## RbKAlF₅ (space group Pmmm, No. 47), +3% shear strain between [010] and [100]
DFT (PBEsol) results
static permittivity: 5.9

## Mg₄Mo₂O₉ (space group C2/c, No. 15)
HSE06 hybrid DFT results
static permittivity: 14.2

## CsP₄N₇ (space group Pnma, No. 62)
r2SCAN meta-GGA results
static permittivity: 8.3

## NaYOsH₆ (space group F-43m, No. 216)
DFT (PBEsol) results
static permittivity: 11.7